Calculated properties

Mg2Ag5In5 (space group Pmmm) by DFT-r2SCAN => permittivity at 633 nm (ε1) -20, permittivity at 633 nm (ε2) 19
La6YAg2 (space group C2/m) by DFT-r2SCAN (remark: metallic, and in good metals electrons carry most of the heat) => bulk over shear modulus 2.05, longitudinal sound speed 2.94 km/s, transverse sound speed 1.60 km/s, mean sound speed 1.79 km/s, Debye temperature 166 K, minimum lattice thermal conductivity 0.33 W/(m K)
barium rhodium bismuth oxide BaRhBiO6 (space group P312, #149), (11-20) surface plane, d_slab = 5.4 Å by BEEF-vdW => surface ionization energy 6.3 eV
Na3B6O10Br (space group Pnma, #62) by DFT-r2SCAN (remark: has imaginary modes; without LO-TO splitting) => top optical phonon 1499 cm⁻¹
Fe2PtPdNi4 (space group P4/mmm) by DFT (LDA) => elastic constant C44 148.3 GPa, Poisson's ratio (Hill average) 0.305, longitudinal speed of sound in a polycrystal 5.766 km/s, transverse speed of sound in a polycrystal 3.054 km/s, elastic Debye temperature 450.2 K
ZrTiPdIn intermetallic (space group P4mm, #99) by DFT-PBEsol => elastic constant C13 114.9 GPa, elastic constant C33 169.7 GPa, elastic constant C44 78.47 GPa, Poisson's ratio (Hill average) 0.336, longitudinal speed of sound in a polycrystal 4.707 km/s, transverse speed of sound in a polycrystal 2.342 km/s
Ca2Pd4GaAl3 intermetallic (space group P-4m2, #115) by DFT-r2SCAN (remark: metallic, and in good metals electrons carry most of the heat) => bulk over shear modulus 4.72, longitudinal sound speed 4.57 km/s, transverse sound speed 1.86 km/s, mean sound speed 2.10 km/s, Debye temperature 235 K, minimum lattice thermal conductivity 0.65 W/(m K)
Ni4AuIn intermetallic (space group F-43m, #216), neutral missing In atom (v_In), supercell of 24 atoms by r2SCAN+rVV10 (remark: not the ground state; doubtful) => density of states within about 0.4 eV of the Fermi level 1.085 states/eV per atom
Tl2HgCl3F (space group Immm, #71) by DFT-HSE06 => calculated least direct gap 3.39 eV, calculated band gap with spin-orbit coupling 2.55 eV, calculated least direct gap with spin-orbit coupling 3.36 eV
zinc-blende GeSi, Ru substituting for Ge (Ru_Ge) by r2SCAN with HSE06 band edges (remark: further charges may be stable) => zero phonon line (hole capture at charge -1) 0.83 eV, relaxation energy (hole capture at charge -1) 0.21 eV, mean phonon energy (hole capture at charge -1) 30 meV, lower bound on the Huang Rhys factor (hole capture at charge -1) 7.1, classical barrier to nonradiative capture (hole capture at charge -1) 0.44 eV, emission peak if radiative (hole capture at charge -1) 0.62 eV
cesium rhodium aluminum telluride CsRh10Al8Te2 (space group P4/mmm, #123) by DFT-r2SCAN => volume 17 Å³ per atom
Ba3Si2As4 (space group C2/c, #15) by r2SCAN+rVV10 => rms displacement along one axis at 298 K (Ba) 0.115 Å, rms displacement along one axis at 298 K (Si) 0.095 Å, rms displacement along one axis at 298 K (As) 0.102 Å
ThNp3S4 (space group Cmmm) by DFT-r2SCAN => sizes of spin moments (with spin-orbit coupling, Np) 3.47 μB, net spin moment (with spin-orbit coupling) 3.91 μB per formula unit
La8Ir5Ag intermetallic (space group I-4, #82) by DFT-r2SCAN => plasma frequency 1.54 eV, rms Fermi velocity 3.32 ×10⁵ m/s, resistivity times mean free path 75.8 ×10⁻¹⁶ Ω m², lowest plasma frequency 1.37 eV, highest plasma frequency 1.61 eV, resistivity times mean free path along best axis 71.7 ×10⁻¹⁶ Ω m²
rubidium manganese oxide Rb2Mn3O4 (space group C2/c, #15), temperature: 300, mass of: Rb, mass: 300.0 by Boltzmann equation in the hybrid HSE06, with Rb's mass set to 300 (remark: without scattering by spins) => mean lattice thermal conductivity at 300 K by the Boltzmann equation in HSE06, with one element's mass changed 1.25 W/(m K), lattice thermal conductivity in its best direction at 300 K by the Boltzmann equation in HSE06, with one element's mass changed 1.66 W/(m K), lattice thermal conductivity in its worst direction at 300 K by the Boltzmann equation in HSE06, with one element's mass changed 0.96 W/(m K), ratio of the best direction's lattice thermal conductivity to the worst's at 300 K by the Boltzmann equation in HSE06, with one element's mass changed 1.73, mean lattice thermal conductivity with one isotope of each element at 300 K by the Boltzmann equation in HSE06, with one element's mass changed 1.25 W/(m K), lattice thermal conductivity along a at 300 K by the Boltzmann equation in HSE06, with one element's mass changed 0.98 W/(m K)
Sr2Ag3Sn (space group Cm) by DFT-r2SCAN => resistivity times mean free path along worst axis 49.8 ×10⁻¹⁶ Ω m²
Cs2Ba(SeO3)2 (space group R-3m, #166) by r2SCAN shifted to the HSE06 gap => onset of direct absorption at 1 per μm 5.66 eV, calculated onset above band gap 0.07 eV, onset of direct absorption at 10 per μm 5.81 eV, direct absorption at 589 nm 0.00 per μm, efficiency of an ideal solar cell 0.5 μm thick by direct absorption 0.0 %
TlIO3 (thallium(I) iodate) (space group R3m, #160) by DFT-r2SCAN => electrons per atom (filled shells, O 2p) 4.9, band centre from the valence band top (filled shells, O 2p) -2.35 eV
neptunium gold aluminum silicide Np2Au3Al4Si2 (space group Cmmm, #65) by DFT-r2SCAN => resistivity times mean free path along worst axis 32.7 ×10⁻¹⁶ Ω m², spin polarisation of current -12 %
palladium selenide Pd16Se7 (space group I-43m, #217) by DFT-HSE06 => net moment 0.1 μB per atom
inverse spinel magnesium orthostannate (space group Imma, #74), temp. 300 K by DFT-r2SCAN => cubic forces at classical thermal displacements percent of harmonic 15, four phonon percent of heat carrying phonons scattering 3, tunnelling percent of conductivity 2
PbO (lead(II) oxide) (space group Pmn2_1, #31) by r2SCAN+rVV10 => layer electron affinity 2.20 eV, layer thickness between outermost nuclei 2.77 Å, layer strain when freed 0.0 %, layer spacing in the crystal 6.04 Å, shortest contact between layers 3.86 Å
lanthanum cobalt nickel arsenide LaCoNiAs2 (space group I-4m2, #119), ε_[001] = -3%, uniaxial by DFT-PBEsol => volume 16 Å³ per atom
barium calcium phosphide BaCa2P2 (space group P-3m1, #164), temp. 300 K by r2SCAN+rVV10 => cubic forces at classical thermal displacements percent of harmonic 18, four phonon percent of heat carrying phonons scattering 7, tunnelling percent of conductivity 2
Sr12Bi4PN3 (space group Im-3m, #229) by r2SCAN+rVV10 => calculated band gap 0.6 eV
YSc3O6 (space group Ia-3), interstitial O, in the growth that favours it most by r2SCAN with HSE06 band edges => formation energy with Fermi level at valence band top (charge +1) 1.61 eV, formation energy with Fermi level at valence band top (charge 0) 2.52 eV, formation energy with Fermi level at valence band top (charge -1) 4.63 eV, formation energy with Fermi level at valence band top (charge -2) 6.15 eV
strontium iridium aluminum silicide SrIrAl4Si2 (space group P4/mmm, #123) by DFT-r2SCAN => resistivity from phonons at 300 K (in the basal plane) 25.88 μΩ cm, resistivity from phonons at 300 K (along c) 37.21 μΩ cm, electron-phonon coupling constant λ 0.301, electrons' mean free path at 300 K 11.22 nm
NdZnSn (space group P63/mmc), (10-10) surface, ending in half a plane of Nd over ZnSn by DFT-r2SCAN => outer atoms move out from slab middle (Nd) -0.30 Å
strontium vanadium sulfide SrV4S7 (space group P2_1/c, #14) by DFT-r2SCAN => volume 19 Å³ per atom
Mo4As7P (space group P3m1, #156) by DFT-PBEsol => shear modulus (Hill average) 57.81 GPa, Young's modulus (Hill average) 149.6 GPa, highest zone-centre vibration of the computed cell 420.6 cm⁻¹, energy of mixing from MoAs2 and MoP2 in the P-6m2 structure 6.479 meV/atom, Poisson's ratio (Hill average) 0.294, longitudinal speed of sound in a polycrystal 5.260 km/s
manganese cobalt boride MnCo3B4 (space group Pm, #6) by DFT-r2SCAN => electrons per atom (filled shells, Mn 3d) 5.8, band centre from the Fermi level (filled shells, Mn 3d) -2.76 eV, electrons per atom (filled shells, Co 3d) 7.8, band centre from the Fermi level (filled shells, Co 3d) -2.38 eV, electrons per atom (filled shells, B 2p) 2.7, band centre from the Fermi level (filled shells, B 2p) -5.65 eV
Sr2Ca2AsBiO (space group I4mm, #107) by HSE06+BSE => median energy of the optical transitions 3.521 eV